| compound | space group | method | density of states within about 0.2 eV of the Fermi level [states/eV per atom] |
|---|---|---|---|
| AlBiS | Cmc21 | hybrid DFT (HSE06) | 0.146 |